{"formula": "Ca₂GaTaO₆", "sg": "P2₁/c, #14", "xc": "r2SCAN", "isochoric heat capacity (50 K) [J/(mol K)]": 23, "isochoric heat capacity (100 K) [J/(mol K)]": 79, "isochoric heat capacity (200 K) [J/(mol K)]": 157, "isochoric heat capacity (298 K) [J/(mol K)]": 195, "isochoric heat capacity (600 K) [J/(mol K)]": 233, "isochoric heat capacity (1000 K) [J/(mol K)]": 243}
{"formula": "Sc₄MgAgZn₂", "sg": "R3̄m, #166", "xc": "r2SCAN", "energy above hull [meV/atom]": 18, "cohesive energy [eV/atom]": 3.22, "states at Fermi level [per eV per atom]": 0.71, "unenhanced Sommerfeld coefficient [mJ/(mol K²)]": 13.44, "density [g/cm³]": 4.63}
{"formula": "amorphous Fe68Co22B10", "xc": "r2SCAN", "remark": "a learned potential made the glass; some cells are partly ordered", "vibrational entropy at 300 K [k_B per atom]": 3.33, "zero-point energy [meV/atom]": 42.2}
{"formula": "ZnIn₈", "sg": "I4/mmm, #139", "xc": "r2SCAN", "cohesive energy [eV/atom]": 2.25, "states at Fermi level [per eV per atom]": 0.34, "unenhanced Sommerfeld coefficient [mJ/(mol K²)]": 7.11, "density [g/cm³]": 7.28}
{"formula": "Ca2Au5Sn", "sg": "I4mm", "xc": "r2SCAN", "energy above hull [meV/atom]": 120, "cohesive energy [eV/atom]": 3.58, "states at Fermi level [per eV per atom]": 0.38, "unenhanced Sommerfeld coefficient [mJ/(mol K²)]": 7.20, "density [g/cm³]": 10.89, "formation energy with spin-orbit coupling [eV/atom]": -0.503}
{"formula": "Sr₂ZrPd₃Sb₄", "sg": "P4̄m2, #115", "xc": "r2SCAN", "energy above hull [meV/atom]": 59, "cohesive energy [eV/atom]": 4.03, "states at Fermi level [per eV per atom]": 0.41, "unenhanced Sommerfeld coefficient [mJ/(mol K²)]": 9.7, "density [g/cm³]": 7.24, "formation energy with spin-orbit coupling [eV/atom]": -0.853}
{"formula": "CrPd₂Pt₈", "sg": "C2/m, #12", "xc": "r2SCAN", "energy above hull [meV/atom]": 9, "cohesive energy [eV/atom]": 5.34, "states at Fermi level [per eV per atom]": 1.32, "unenhanced Sommerfeld coefficient [mJ/(mol K²)]": 34.1, "density [g/cm³]": 18.33, "formation energy with spin-orbit coupling [eV/atom]": -0.142}
{"formula": "Ta₃Rh", "sg": "Pm3̄n, #223", "xc": "r2SCAN", "energy above hull [meV/atom]": 0.0, "cohesive energy [eV/atom]": 7.69, "states at Fermi level [per eV per atom]": 0.37, "unenhanced Sommerfeld coefficient [mJ/(mol K²)]": 3.48, "density [g/cm³]": 15.81, "formation energy with spin-orbit coupling [eV/atom]": -0.366}
{"formula": "Ca8P5Cl", "sg": "I-4", "xc": "r2SCAN", "isochoric heat capacity (50 K) [J/(mol K)]": 77, "isochoric heat capacity (100 K) [J/(mol K)]": 202, "isochoric heat capacity (200 K) [J/(mol K)]": 298, "isochoric heat capacity (298 K) [J/(mol K)]": 325, "isochoric heat capacity (600 K) [J/(mol K)]": 343, "isochoric heat capacity (1000 K) [J/(mol K)]": 347}
{"formula": "FeVF6", "sg": "R-3", "xc": "r2SCAN+U", "vibrational entropy (50 K) [J/(mol K)]": 9.6, "vibrational entropy (100 K) [J/(mol K)]": 42.4, "vibrational entropy (200 K) [J/(mol K)]": 116.0, "vibrational entropy (298 K) [J/(mol K)]": 176.8, "vibrational entropy (600 K) [J/(mol K)]": 301.6, "vibrational entropy (1000 K) [J/(mol K)]": 400.8}
{"formula": "a-Si₀.₈₄Zr₀.₁₆O₀.₃N₁.₁₃", "xc": "r2SCAN+rVV10", "remark": "a learned potential made the glass", "vibrational entropy at 300 K [k_B per atom]": 1.41, "zero-point energy [meV/atom]": 104}
{"formula": "CaVB4", "sg": "P6/mmm", "xc": "r2SCAN", "energy above hull [meV/atom]": 81, "cohesive energy [eV/atom]": 5.77, "states at Fermi level [per eV per atom]": 0.39, "unenhanced Sommerfeld coefficient [mJ/(mol K²)]": 5.52, "density [g/cm³]": 3.86}
{"formula": "Zr5InPb3", "sg": "P63/mcm", "xc": "r2SCAN", "isochoric heat capacity (50 K) [J/(mol K)]": 90.9, "isochoric heat capacity (100 K) [J/(mol K)]": 167.4, "isochoric heat capacity (200 K) [J/(mol K)]": 207.9, "isochoric heat capacity (298 K) [J/(mol K)]": 216.9, "isochoric heat capacity (600 K) [J/(mol K)]": 222.3, "isochoric heat capacity (1000 K) [J/(mol K)]": 224.1}
{"formula": "Ni₆Ge₂H", "sg": "Fm3̄m, #225", "xc": "r2SCAN", "energy above hull [meV/atom]": 0.0, "cohesive energy [eV/atom]": 4.45, "states at Fermi level [per eV per atom]": 0.36, "unenhanced Sommerfeld coefficient [mJ/(mol K²)]": 7.65, "density [g/cm³]": 9.16}
{"formula": "Ni₅ZnP", "sg": "P4/mmm, #123", "xc": "r2SCAN", "energy above hull [meV/atom]": 5, "cohesive energy [eV/atom]": 4.34, "states at Fermi level [per eV per atom]": 0.77, "unenhanced Sommerfeld coefficient [mJ/(mol K²)]": 12.60, "density [g/cm³]": 8.23}
{"formula": "Ni₄Rh₅Zn", "sg": "P4/mmm, #123", "xc": "PBEsol+DMFT", "electronic heat capacity coefficient γ [mJ/(mol K²)]": 48.22}
{"formula": "NiCu₂Au", "sg": "P4/mmm, #123", "xc": "r2SCAN", "energy above hull [meV/atom]": 78, "cohesive energy [eV/atom]": 3.92, "states at Fermi level [per eV per atom]": 0.36, "unenhanced Sommerfeld coefficient [mJ/(mol K²)]": 3.36, "density [g/cm³]": 12.52, "formation energy with spin-orbit coupling [eV/atom]": 0.035}
{"formula": "Co₂N", "sg": "Pnnm, #58", "xc": "PBEsol+DMFT", "electronic heat capacity coefficient γ [mJ/(mol K²)]": 14.547}
{"formula": "ZrNbTe₃", "sg": "C2/m, #12", "xc": "r2SCAN+rVV10", "energy above hull [meV/atom]": 50, "cohesive energy [eV/atom]": 4.84, "states at Fermi level [per eV per atom]": 0.28, "unenhanced Sommerfeld coefficient [mJ/(mol K²)]": 3.30, "density [g/cm³]": 7.58, "formation energy with spin-orbit coupling [eV/atom]": -0.781}
{"formula": "KAg₂IrCl₆", "sg": "R3̄, #148", "xc": "r2SCAN+rVV10", "vibrational entropy (50 K) [J/(mol K)]": 75, "vibrational entropy (100 K) [J/(mol K)]": 166, "vibrational entropy (200 K) [J/(mol K)]": 302, "vibrational entropy (298 K) [J/(mol K)]": 393, "vibrational entropy (600 K) [J/(mol K)]": 562, "vibrational entropy (1000 K) [J/(mol K)]": 688}
{"formula": "US4I", "sg": "P-1", "xc": "r2SCAN+rVV10", "energy above hull [meV/atom]": 27, "cohesive energy [eV/atom]": 4.20, "states at Fermi level [per eV per atom]": 0.19, "unenhanced Sommerfeld coefficient [mJ/(mol K²)]": 2.70, "density [g/cm³]": 5.20, "formation energy with spin-orbit coupling [eV/atom]": -0.910}
{"formula": "Cr2MnSi", "sg": "Immm", "xc": "r2SCAN", "energy above hull [meV/atom]": 121, "cohesive energy [eV/atom]": 3.81, "states at Fermi level [per eV per atom]": 0.61, "unenhanced Sommerfeld coefficient [mJ/(mol K²)]": 5.80, "density [g/cm³]": 6.89}
{"formula": "Cu3Au-type VPt₃", "case": "uniaxially strained by -1.5% along [001]", "xc": "PBEsol+DMFT", "electronic heat capacity coefficient γ [mJ/(mol K²)]": 42.80}
{"formula": "Cu₂SiS₃", "sg": "Cmc2₁, #36", "xc": "r2SCAN", "volume at 300 K [Å³/atom]": 17.68, "density at 300 K [g/cm³]": 3.93, "static bulk modulus [GPa]": 88, "bulk modulus at 0 K [GPa]": 86, "bulk modulus at 300 K [GPa]": 83, "heat capacity at constant pressure at 300 K [J/(mol K)]": 132.6, "experiment": "density = 3.81 g/cm³ (high-temperature form)"}